Calculated properties

## (001) InCo$_4$O$_8$ surface (F$\bar{4}$3m, cubic), 12.2 Å thick film
DFT-HSE06 results
remark: doubtful: differences from other cells or methods may come from unequal k-meshes, smearings or other settings
surface electron affinity: 5.27 eV

## (110) CdCu$_2$SiTeSe$_3$ surface (Cm, monoclinic), terminated by half a layer of Cd, with Te beneath, from the bulk band edges
DFT-r2SCAN results
surface electron affinity: 3.97 eV

## (0001) CoSnB$_2$O$_6$ surface (R$\bar{3}$, rhombohedral), terminated by half a layer of Co, with BO$_3$ beneath, from the bulk band edges
DFT-HSE06 results
surface electron affinity: 1.83 eV

## (010) Zn$_2$Fr$_2$Te$_3$ surface (C2/m, monoclinic), 4.5 Å thick film
DFT-r2SCAN results
remark: doubtful: the cells may differ in a second way, such as a distortion that only some of them made, so their differences needn't come from the stated change
surface electron affinity: 1.91 eV

## (001) orthorhombic silicon diphosphide surface (Pnma, orthorhombic), P-terminated, with 2 P beneath, from the bulk band edges
DFT-HSE06 results
surface electron affinity: 4.04 eV

## (110) germanium dioxide surface (C2/m, monoclinic), 11.3 Å thick film
DFT-HSE06 results
surface electron affinity: 4.77 eV

## (110) WSiO$_5$ surface (C2/c, monoclinic), Si-terminated, with 2 O beneath, from the bulk band edges
DFT-HSE06 results
surface electron affinity: 5.39 eV

## (101) chalcopyrite copper gallium sulfide surface, Cu-terminated, with S and Cu beneath, from the bulk band edges
DFT-HSE06 results
surface electron affinity: 3.70 eV